DFT results

Compound  Symmetry  Case  Functional  Result
Rb3NaPb4  Cmcm  -  r2SCAN shifted to the HSE06 gap  refractive index at long wavelengths 3.82; electronic permittivity 14.6; refractive index at 589 nm 3.75; birefringence at long wavelengths 1.013; birefringence at 589 nm 1.610; onset of direct absorption at 1 per μm 0.86 eV
monoclinic Ag₂Al₂SeS₃  C2, no. 5  substitutional strontium on the silver site, under the most favorable growth conditions for the defect  r2SCAN with HSE06 band edges  formation energy with Fermi level at valence band top (charge +1) 0.02 eV; formation energy with Fermi level at valence band top (charge 0) 2.88 eV; formation energy with Fermi level at valence band top (charge -1) 6.18 eV
hexagonal WS₂(0001)/tetragonal Mg₂NF(101)  -  -  r2SCAN+rVV10 with HSE06 band edges  valence offset (film less substrate) -0.38 eV; conduction offset (film less substrate) -2.55 eV
Nb5Si2Sb  I4/mcm  -  DFT (r2SCAN)  colour CIELAB (L*) 76; colour CIELAB (a*) 0.00; colour CIELAB (b*) 4; colour CIELAB (C*) 4
triclinic NbP₂Se₆  P1, no. 1  -  r2SCAN+rVV10  elastic constant (C11) 63.1 GPa; elastic constant (C12) 20.5 GPa; elastic constant (C13) 2.8 GPa; elastic constant (C22) 62.6 GPa; elastic constant (C23) 3.5 GPa; elastic constant (C33) 26.4 GPa
monoclinic La₃AgSn₃  C2/m, no. 12  -  DFT (r2SCAN)  elastic constant (C11) 107 GPa; elastic constant (C12) 42.8 GPa; elastic constant (C13) 24.3 GPa; elastic constant (C22) 99.6 GPa; elastic constant (C23) 47.5 GPa; elastic constant (C33) 110 GPa
monoclinic C₅H₈O₅Zn  P2₁/c, no. 14  -  r2SCAN+rVV10  electron mass (at 28° from the normal to the ab plane) 15 m_e; electron mass (along b) 19 m_e; electron mass (at 28° from a) 22 m_e
trigonal Ag₄CuIn₃  P3m1, no. 156  -  PET-OMat-S (machine-learned potential)  bulk modulus 63 GPa